Simulation summary

CuMn$_{3}$Y$_{2}$ (space group P6$_{3}$/mmc) | r2SCAN+rVV10 | conventional cell volume: 224.8 Å³ | number of formula units Z: 2